{"formula": "C12H16O6", "sg": "P-1, triclinic", "xc": "r²SCAN+rVV10", "convex hull distance ΔE_hull [meV/atom]": 197, "atomization energy per atom [eV/atom]": 4.73, "density [g/cm^3]": 1.43}
{"formula": "Ni8Zn3Zr", "sg": "P3m1, trigonal", "case": "neutral Ni vacancy (site 1 of 4), 36-atom cell, from the pure elements", "xc": "r²SCAN+rVV10", "defect formation enthalpy ΔHf [eV]": 1.40}
{"formula": "Ca2CoO4", "sg": "Immm", "xc": "r²SCAN+U", "resistivity × MFP, worst axis [×10⁻¹⁶ Ω m²]": 268}
{"formula": "Br5ClTcTl2", "sg": "I4mm, tetragonal", "xc": "r²SCAN+rVV10", "highest spin moment in any atom-centred sphere [μB]": 2.04}
{"formula": "As3I7S", "sg": "Cm, monoclinic", "xc": "r²SCAN+rVV10", "calculated direct gap Eg^dir [eV]": 1.80, "calculated band gap with SOC [eV]": 1.51}
{"formula": "Ba3SrO4", "sg": "Cmmm", "case": "holes", "xc": "HSE06 + spin-orbit coupling", "thermoelectric power at 900 K and a carrier density of 1e+18 cm⁻³ [uV/K]": 780, "thermoelectric power at 900 K and a carrier density of 1e+19 cm⁻³ [uV/K]": 582, "thermoelectric power at 900 K and a carrier density of 1e+20 cm⁻³ [uV/K]": 386, "thermoelectric power at 900 K and a carrier density of 1e+21 cm⁻³ [uV/K]": 207}
{"formula": "Cs2K2NaO6Re", "sg": "C2/m, monoclinic", "xc": "DFT-r2SCAN", "heat of formation [eV/atom]": -1.79}
{"formula": "O12Se3WY2", "sg": "P-1, triclinic", "xc": "DFT-r2SCAN", "volume [Å3/atom]": 13.2}
{"formula": "CrF6Y", "sg": "R-3, rhombohedral", "case": "-4.5% biaxial strain in the (0001) plane", "xc": "PBE0", "volume [Å3/atom]": 15.7}
{"formula": "AuCaIn", "sg": "P-6m2, hexagonal", "xc": "DFT-r2SCAN", "Vzz(Ca) [×10²¹ V/m²]": -0.34, "EFG asymmetry parameter η at the Ca site": 0.00, "Ca quadrupolar coupling constant CQ (absolute value) [MHz]": 0.339, "highest zero-field quadrupole resonance frequency of the Ca nuclei [MHz]": 0.073, "Vzz(In) [×10²¹ V/m²]": 19.2, "EFG asymmetry parameter η at the In site": 0.00}
{"formula": "Ca2NSbZn", "sg": "P4/mmm, tetragonal", "xc": "PET-MAD-S 1.6 (machine-learned potential)", "C44 [GPa]": 64.76, "νH": 0.198, "speed of sound (longitudinal, polycrystalline) [km/s]": 5.341, "vt (polycrystal) [km/s]": 3.278, "elastic Debye temperature θD [K]": 396.9}
{"formula": "Ca5CuIn4", "sg": "P4/mmm, tetragonal", "xc": "DFT-r2SCAN", "Ca 3d partial density of states at the Fermi level per eV per Ca atom": 0.39, "Cu 3d partial density of states at the Fermi level per eV per Cu atom": 0.056, "In 5s partial density of states at the Fermi level per eV per In atom": 0.046, "In 5p partial density of states at the Fermi level per eV per In atom": 0.49}
{"formula": "MnNiSi2", "sg": "P21", "case": "(10-1) surface", "xc": "DFT-r2SCAN", "workfunction [eV]": 5.00}
{"formula": "BaLiSb", "sg": "P6_3/mmc, hexagonal", "case": "at 600 K", "xc": "r²SCAN+rVV10", "phonon thermal conductivity [W/mK]": 1.6, "phonon thermal conductivity of the isotopically pure crystal [W/mK]": 1.6, "lattice thermal conductivity κL for 100 nm grains [W/mK]": 1.3, "lattice thermal diffusivity αL [mm²/s]": 1.2, "heat capacity at constant volume (Cv) [MJ/(m³ K)]": 1.29, "heat-capacity-weighted phonon–phonon linewidth in per cent of frequency": 2.5}
{"formula": "PbGeCl2I2", "sg": "P-1", "case": "on the lattice of SnPbCl2I2", "xc": "DFT-HSE06", "calculated direct gap Eg,dir [eV]": 3.221}
{"formula": "O6PtPuRa2", "sg": "Fm-3m, cubic", "xc": "DFT-r2SCAN", "distance between the nearest platinum and oxygen atoms [Å]": 2.04, "distance between the nearest plutonium and oxygen atoms [Å]": 2.21, "distance between the nearest radium and oxygen atoms [Å]": 3.01}